{"compound": "tungsten chromium germanide W2Cr3Ge", "space_group": "R-3m", "method": "DFT (r2SCAN)", "plasma frequency [eV]": 3.45, "rms band velocity at the Fermi level [×10⁵ m/s]": 2.76, "resistivity–mean free path product (ρλ) [×10⁻¹⁶ Ω m²]": 12.4, "minimum plasma frequency [eV]": 3.09, "ωp,max [eV]": 3.62, "ρ × λ (best axis) [×10⁻¹⁶ Ω m²]": 11.6}